Calculated properties

monoclinic Sn2PtS4Se2 in C2/m (-1% isotropic strain within the (100) plane) was studied in PET-OMat-S+D3(BJ) (machine-learned potential), where its lowest optical phonon at the zone centre (negative if imaginary) equals 55.23 cm⁻¹.
orthorhombic Zr4AuCu in Cmmm was studied in PBEsol, where its lowest optical phonon at the zone centre (negative if imaginary) equals 55.13 cm⁻¹.